Task: estimate the r2SCAN with HSE06 band edges result for interstitial Lu in Lu2WO6 (space group P212121, no. 19) (remark: further charges may be stable).
Answer: triple donor level (3+/2+) above E_v 3.69 eV and double donor level (2+/+) above E_v 4.03 eV

Task: estimate the r2SCAN result for a Na–Al defect pair (Na_i–Al_Si) in quartz (SiO2) (space group P3221, no. 154).
Answer: donor level (+/0) above E_v -0.05 eV

Task: estimate the r2SCAN result for As on N's site next to Ca on Ga's site in wurtzite GaN (space group P63mc) (remark: As_N–Ca_Ga(+4) can rearrange into a lower defect; As_N–Ca_Ga(+4) may not be converged; As_N–Ca_Ga can rearrange into a lower defect; the host may rearrange around As_N–Ca_Ga(+4)).
Answer: transition level (4+/3+) above E_v -0.36 eV

Task: estimate the r2SCAN with HSE06 band edges result for B on Si's site in β-MoSi2 (space group P6222).
Answer: acceptor level (0/-) above E_v 0.00 eV and acceptor level (0/-) below E_c 0.54 eV

Q: What does HSE06 give for Al on Hf's site in MgHfN2 (space group I41/amd)?
A: The acceptor level (0/-) above E_v is 0.00 eV and the acceptor level (0/-) below E_c is 1.78 eV.

Q: What does r2SCAN with HSE06 band edges give for Gd replacing Na in NaLuS2 (space group R-3m, no. 166) (remark: further charges may be stable; 4f levels left out)?
A: The transition level (2+/0) above E_v is 2.99 eV and the transition level (2+/0) below E_c is 0.29 eV.

Task: estimate the r2SCAN with HSE06 band edges result for a Ge-site vacancy in Ag2SnGeS4 (space group Pmn21, no. 31).
Answer: transition level (2-/4-) above E_v 1.56 eV and transition level (2-/4-) below E_c 0.63 eV

Q: What does r2SCAN with HSE06 band edges give for O replacing N in Na4CdU3N8 (space group R-3m, no. 166) (Wyck. 18h, x/a = 0.15, y/b = 0.85, z/c = 0.1) (remark: further charges may be stable)?
A: The donor level (+/0) above E_v is 1.25 eV and the donor level (+/0) below E_c is 1.02 eV.

Q: What does HSE06 give for Sn on Ca's site in CaSn(BO3)2 (space group R-3) (remark: further charges may be stable)?
A: The transition level (2+/0) above E_v is 2.85 eV and the transition level (2+/0) below E_c is 3.03 eV.

Task: estimate the HSE06 result for O on Sb's site in InAlSb2 (space group I-42d).
Answer: transition level (+/-) above E_v 0.64 eV and transition level (+/-) below E_c 0.69 eV

Task: estimate the HSE06 result for As replacing Cr in zircon-type CaCrO4 (remark: further charges may be stable).
Answer: acceptor level (0/-) above E_v 1.18 eV and acceptor level (0/-) below E_c 2.52 eV

Task: estimate the HSE06 result for O replacing P in HgPbP14 (space group Pnma, no. 62) (crystallographic site 8d, x/a = 0.14, y/b = 0.05, z/c = 0.14).
Answer: transition level (+/-) above E_v 1.55 eV and transition level (+/-) below E_c 0.49 eV

Q: What does r2SCAN+rVV10 with HSE06 band edges give for interstitial H in orthorhombic SnSe (space group Pnma, no. 62)?
A: The transition level (+/-) above E_v is 0.73 eV and the transition level (+/-) below E_c is 0.31 eV.

Q: What does HSE06 give for C on O's site in monazite-type BiPO4 (space group P21/c) (site 4e at 0.35 0.6 0.04) (remark: further charges may be stable)?
A: The transition level (4+/0) above E_v is 2.71 eV, the transition level (4+/0) below E_c is 2.62 eV, the transition level (0/2-) above E_v is 2.84 eV and the transition level (0/2-) below E_c is 2.49 eV.

Task: estimate the HSE06 result for Zn replacing Ga in GaF3 (space group R-3c, no. 167) (remark: further charges may be stable).
Answer: acceptor level (0/-) above E_v 1.87 eV and acceptor level (0/-) below E_c 5.88 eV

Q: What does r2SCAN with HSE06 band edges give for an Al-site vacancy in Al2Ge2O7 (space group C2/c, no. 15) (remark: further charges may be stable)?
A: The double donor level (2+/+) above E_v is 1.21 eV, the double donor level (2+/+) below E_c is 4.42 eV, the transition level (+/-) above E_v is 1.99 eV, the transition level (+/-) below E_c is 3.63 eV, the double acceptor level (-/2-) above E_v is 2.27 eV and the double acceptor level (-/2-) below E_c is 3.36 eV.

Task: estimate the r2SCAN+rVV10 with HSE06 band edges result for N replacing Te in Ag2InGaTe4 (space group I-4, no. 82).
Answer: acceptor level (0/-) above E_v 0.04 eV and acceptor level (0/-) below E_c 1.09 eV

Q: What does r2SCAN give for a vacancy–N defect pair (V_O–N_O) in rutile SnO2 (space group P42/mnm, no. 136)?
A: The double donor level (2+/+) above E_v is 0.56 eV.

Task: estimate the r2SCAN+rVV10 with HSE06 band edges result for Sn replacing Sb in Sb8Se3S9 (space group P-1, no. 2) (Wyckoff position 2i (0.14, 0.82, 0.53)).
Answer: transition level (+/-) above E_v 0.57 eV and transition level (+/-) below E_c 1.11 eV

Q: What does HSE06 give for interstitial N in orthorhombic BeSiN2?
A: The acceptor level (0/-) above E_v is 3.39 eV, the acceptor level (0/-) below E_c is 3.11 eV, the transition level (-/3-) above E_v is 5.47 eV and the transition level (-/3-) below E_c is 1.03 eV.

Q: What does r2SCAN with HSE06 band edges give for O vacancy in Ti3Sn7O20 (space group Cmmm) (site 8o at 0.2 0 0.3) (remark: further charges may be stable)?
A: The transition level (2+/0) above E_v is 2.34 eV and the transition level (2+/0) below E_c is 1.36 eV.

Task: estimate the DD-RSH-CAM result for interstitial N in Li3AlN2 (space group Ia-3, no. 206).
Answer: double donor level (2+/+) above E_v 0.82 eV, double donor level (2+/+) below E_c 4.34 eV, donor level (+/0) above E_v 2.22 eV, donor level (+/0) below E_c 2.94 eV, acceptor level (0/-) above E_v 3.43 eV and acceptor level (0/-) below E_c 1.73 eV

Task: estimate the HSE06 result for interstitial F in AgSO3F (space group P21, no. 4) (remark: further charges may be stable).
Answer: acceptor level (0/-) above E_v 1.08 eV and acceptor level (0/-) below E_c 3.31 eV

Task: estimate the r2SCAN+rVV10 with HSE06 band edges result for O replacing As in Ca6Bi2AsP (space group P21/c, no. 14).
Answer: donor level (+/0) above E_v 1.36 eV and donor level (+/0) below E_c 0.01 eV